Computed values

[r²SCAN+U] MnNbO₄ (P2/c): E_above_hull = 17 meV/atom, density = 5.35 g cm⁻³ [experimental value: MnNbO4 (rutile, P42/mnm): density 5.02 g/cm³ (293 K, pycnometry)]
[r²SCAN+U] Ra₂YCu₂CoO₇ (Pmmm): E_above_hull = 41 meV/atom, density = 7.64 g cm⁻³, formation enthalpy with spin-orbit coupling = -2.100 eV per atom
[r²SCAN+rVV10] C₁₀H₈N₄O₆V (P2₁): E_above_hull = 219 meV/atom, cohesive energy = 5.26 eV per atom, density = 1.84 g cm⁻³
[DFT (r2SCAN)] Nb₂Ni₃S₈ (Pbam): E_above_hull = 0.0 meV/atom, cohesive energy = 4.74 eV per atom, density = 4.18 g cm⁻³
[DFT (r2SCAN)] Ag₂GeTeO₆ (P-31c): E_above_hull = 0.0 meV/atom, cohesive energy = 3.93 eV per atom, density = 6.63 g cm⁻³, formation enthalpy with spin-orbit coupling = -1.023 eV per atom
[DFT (r2SCAN)] CeB₁₂H₁₂ (P31c): E_above_hull = 0.0 meV/atom, cohesive energy = 4.57 eV per atom, density = 1.92 g cm⁻³
[r²SCAN+rVV10] C₁₆H₁₃ClO₃S (P-1): E_above_hull = 230 meV/atom, cohesive energy = 5.06 eV per atom, density = 1.53 g cm⁻³
[r²SCAN+U] Li₂CaNpF₈ (C2): E_above_hull = 0.0 meV/atom, density = 4.97 g cm⁻³
[DFT (r2SCAN)] Li3TaO4 (C2/m): E_above_hull = 60 meV/atom, cohesive energy = 5.66 eV per atom, density = 5.92 g cm⁻³, formation enthalpy with spin-orbit coupling = -2.648 eV per atom
[r²SCAN+U] NaTlNiF6 (P-31c): E_above_hull = 32 meV/atom, density = 5.36 g cm⁻³, formation enthalpy with spin-orbit coupling = -2.316 eV per atom
[DFT (r2SCAN)] K₄NpTa₃O₁₂ (Im-3m): E_above_hull = 36 meV/atom, cohesive energy = 6.20 eV per atom, density = 6.98 g cm⁻³, formation enthalpy with spin-orbit coupling = -2.920 eV per atom
[DFT (r2SCAN)] Li2Mg2Si4O11 (P-1): E_above_hull = 13 meV/atom, cohesive energy = 5.92 eV per atom, density = 2.86 g cm⁻³
[DFT (r2SCAN)] Rb₂H₂Cl₃F (Fmm2): E_above_hull = 15 meV/atom, cohesive energy = 3.06 eV per atom, density = 2.53 g cm⁻³
[r²SCAN+rVV10] C₁₉H₁₃BrO₃S (P-1): E_above_hull = 237 meV/atom, cohesive energy = 5.24 eV per atom, density = 1.79 g cm⁻³
[r²SCAN+rVV10] CsI (Fm-3m): E_above_hull = 41 meV/atom, cohesive energy = 2.88 eV per atom, density = 3.82 g cm⁻³, formation enthalpy with spin-orbit coupling = -1.748 eV per atom [experimental value: CsI (Pm-3m): cohesive energy 534 kJ/mol (heats of formation), density 4.51 g/cm³ (298 K, unactivated), formation enthalpy -83.9 kcal/mol, or -1.82 eV/atom (298 K)]
[r²SCAN+rVV10] K3Bi (P63cm): E_above_hull = 0.0 meV/atom, cohesive energy = 1.84 eV per atom, density = 3.08 g cm⁻³, formation enthalpy with spin-orbit coupling = -0.500 eV per atom [experimental value: K3Bi (P63/mmc): formation enthalpy -226.4 kJ/mol; K3Bi (hexagonal, P63/mmc): density 2.98 g/cm³ (calculated (X-ray) density)]